DFT results

MgCO3 (Pnma) by DFT-r2SCAN => bulk over shear modulus 1.86, longitudinal sound speed 8.10 km/s, transverse sound speed 4.53 km/s, mean sound speed 5.04 km/s, Debye temperature 707 K, minimum lattice thermal conductivity 2.1 W/(m K) [experiment: MgCO3 (R-3c): Debye temperature 746.8 K (single crystal, 298 K, from elastic constants, Hill average from single-crystal elastic constants, ultrasonic pulse); MgCO3 (magnesite, R-3c): longitudinal speed of sound 8.2 km/s, transverse speed of sound 4.75 km/s]